Within PBEsol+D3, Ag₂I₂Li₂O (I4/mmm) is found to have a unit cell volume (Z = 2) of 284.9 Å³.
Within MACE-MPA-0 (machine-learned potential), MgHf2O5 (Cmcm) is found to have a unit cell volume (32 atoms) of 434.2 Å³.
Within LDA, In3Ga3As5Sb (Cm) is found to have a unit cell volume of 617.9 Å³, a number of formula units Z of 2 and a volume per atom of 25.75 Å³.
intermetallic Zr₄PtAu (P4/mcc) was studied in r2SCAN, where its unit cell volume equals 249.1 Å³ and its number of formula units Z equals 2.
Within EAM (force field), MgFe2Pd9 (I4/mmm) is found to have a unit cell volume (48 atoms) of 704.5 Å³ and a volume per atom of 14.68 Å³.
Within LDA, C49 TiSi2 (Cmcm) is found to have a unit cell volume of 164.0 Å³, a number of atoms in the cell of 12 and a volume per atom of 13.66 Å³.
Within PET-OMat-S (machine-learned potential), Ag2CuSnTe4 (Aem2) is found to have a unit cell volume of 1013 Å³, a number of formula units Z of 4 and a volume per atom of 31.66 Å³.
As₄BiGaIn₄ (R3m) was studied in PBEsol, where its unit cell volume (hexagonal axes) equals 866.6 Å³ and its number of atoms in the cell equals 30.
strontium manganese niobium oxide (Sr₂MnNbO₆) (I4/mmm) was studied in r2SCAN, where its unit cell volume (Z = 4) equals 499.2 Å³ and its volume per atom equals 12.48 Å³.
Within MACE-MPA-0 (machine-learned potential), hexagonal Ni2In (P63/mmc) is found to have a unit cell volume of 84.75 Å³ and a number of formula units Z of 2.
Sr3AsBr3 (Pm-3m) was studied in optB88-vdW, where its unit cell volume (7 atoms) equals 239.9 Å³ and its volume per atom equals 34.28 Å³.
Within r²SCANh, lithium copper oxide (Li₅CuO₄) (C2/m) is found to have a unit cell volume (Z = 2) of 185.2 Å³.
Within HSE12s, intermetallic BaAg₂Sn₂ (Fmmm) is found to have a unit cell volume of 546.4 Å³ and a number of atoms in the cell of 20.
Within N12, scandium aluminum silicide (ScAlSi₂) (P3̄m1) is found to have a unit cell volume (Z = 2) of 132.6 Å³ and a volume per atom of 16.57 Å³.
ZnSiBi2 (I-42d) was studied in r²SCAN+SOC, where its unit cell volume (16 atoms) equals 493.2 Å³.
scandium hafnium palladium silicide (ScHfPd₄Si₂) (Amm2) was studied in r2SCAN, where its unit cell volume equals 253.3 Å³ and its number of atoms in the cell equals 16.